Simulation summary

HfNbMn2 (P4/mmm) by PBEsol → cell volume (Z = 1) 57.93 Å³